{"compound": "Rh3In2Sb", "space_group": "Cmcm", "method": "r2SCAN", "density of states at the Fermi level [per eV per atom]": 0.32}
{"compound": "monoclinic HfZr3N", "space_group": "Cm", "method": "r2SCAN", "density of states at the Fermi level [per eV per atom]": 0.41}